Calculated properties

Formula & Space group & experiment & Method & Calculated density [g/cm^3] & Energy relative to competing phases [meV per atom] & Cohesive energy per atom [eV/atom] \\
\hline
SnTe & Pnma & SnTe (Fm-3m): cohesive energy 568 kJ/mol (heats of formation); SnTe (cubic, Fm-3m): density 6.45 g/cm³ & r²SCAN+rVV10 & 6.35 & 13 & 3.26 \\